Simulation summary

Within BEEF-vdW, Sr₂SeI₂ [R3̄m] is found to have a hole effective mass (harmonic mean over directions) of 1.008 m0, a G_Hill of 7.55 GPa, an isotropic Young's modulus in the Voigt–Reuss–Hill (VRH) scheme of 19.20 GPa, a C11 of 35.52 GPa and a C12 of 9.25 GPa.
CrN (100) covered by ZnSe (110) was studied in r2SCAN+rVV10, where its work per unit area to separate the interface into two free surfaces equals 0.692 J/m^2, its shortest nearest-neighbor distance across the interface equals 2.07 angstrom and its interfacial dipole equals 1.01 eV.
Within MACE-MPA-0 (machine-learned potential), PbMn₄Se₂Te₃ [I4̄m2] is found to have a volume of 32.2 A^3/atom.
Within DFT (r2SCAN), MgPdZn2Ga [Cmcm] is found to have a rigidity modulus of 35.0 GPa, a modulus of elasticity of 93.8 GPa, a negative ratio of transverse to axial strain of 0.34, a density of 6.87 g/cm3, a bulk modulus of elasticity of 95.6 GPa and an A^U of 3.1.
Within r2SCAN+rVV10, TlAg₂InBr₆ [R3] is found to have a computed minimum direct band gap of 2.12 eV and a computed band gap with SOC of 1.91 eV.
GeSi₂O₆ [C2] was studied in the study of doping limits (r2SCAN, against HSE06's band edges), where its p-type pinning level E_pin − E_VBM equals 0.75 eV and its n-type doping limit below the CBM equals 0.20 eV.
A vacant C site in ScAl₃C₃ [P6₃/mmc] (Wyckoff position 4f (1/3, 2/3, 0.09)) was studied in DD-RSH-CAM (remark: further charges may be stable), where its (2+/+) charge transition level above the VBM equals 0.77 eV, its (2+/+) charge transition level below the CBM equals 0.00 eV, its (+/0) charge transition level above the VBM equals 0.77 eV and its (+/0) charge transition level below the CBM equals 0.00 eV.
Within r2SCAN+rVV10, Au (001) on top of IrO₂ (110) is found to have a reversible work per unit area to separate the interface into two free surfaces of 1.77 J/m^2, an interfacial work of adhesion (bounded above by 2γ of the metal) of 1.77 J/m^2, a contact angle (CA) of 74 deg and an interfacial separation of 1.59 angstrom.